Formula, Space group, Theory, Result
SrGeO3/SrTiO3 heterojunction on SrTi0.5Ge0.5O3(001), -, a dielectric-dependent hybrid+SOC, E_v(SrGeO3) - E_v(SrTiO3) -0.138 eV; theoretical band gap of SrGeO3 2.36 eV; theoretical band gap of SrTiO3 3.55 eV
W2MoTe6, No. 187, r2SCAN and r2SCAN+rVV10, electronic contribution to the dielectric constant 13.8; vibrational part of the static dielectric constant 0.78; optical index n 3.72; Δn 1.559; sub-gap reflectivity R 0.332; electronic polarisability 46.3 Å³ per formula unit
SrP5, Pnma, DFT-r2SCAN, real part of the dielectric function at 633 nm 10; imaginary part of the dielectric function at 633 nm 11
AgScTe2, R-3m, r2SCAN+rVV10, V_zz(Te) 0.70 ×10²¹ V/m²; EFG asymmetry parameter η at the Te site 0.00